First-principles data

When K3MnCrO8 (R3m, #160) is calculated with r2SCAN + SOC (remark: The undoped crystal's own electrons and holes change the coefficient by 10 μV/K or more up to 10¹⁹ per cm³ at 900 K, and the second set's often at heavier doping and lower temperature too. Those values hang on the gap, and on giving electrons and holes the same relaxation time. r2SCAN usually makes a gap too narrow. HSE06 gives these bands a gap of 2.05 eV), the a-axis Seebeck coefficient αa (undoped, T = 600 K) is 712 uV/K, the a-axis Seebeck coefficient αa (undoped, T = 900 K) is 478 uV/K, the c-axis Seebeck coefficient αc (undoped, T = 600 K) is 850 uV/K and the c-axis Seebeck coefficient αc (undoped, T = 900 K) is 586 uV/K.
When NaP3 (I4/mcm, #140) is calculated with M06-SX, the calculated minimum direct band gap is 1.512 eV.